DFT results

[r²SCAN] TbMn6Sn6 (space group P6/mmm): μ_Tb (excl. 4f moments) = -0.21 μ_B, μ_Mn (excl. 4f moments) = 3.74 μ_B